Calculated properties

Calculations on MgMnIn$_4$S$_8$ (R3m) (at 600 kelvin) with r2SCAN yield a κ$_L$ along a in a single 100 nm grain of 1.5 W/(m·K), an intragrain lattice thermal conductivity along b for a grain size of 100 nm of 1.5 W/(m·K) and a grain-interior phonon thermal conductivity parallel to c at 100 nm grain size of 1.5 W/(m·K). Calculations on α-lithium nitridovanadate (at 600 kelvin) with r2SCAN yield a κ$_L$ along a in a single 100 nm grain of 2.7 W/(m·K), an intragrain lattice thermal conductivity along b for a grain size of 100 nm of 2.7 W/(m·K) and a grain-interior phonon thermal conductivity parallel to c at 100 nm grain size of 3.5 W/(m·K).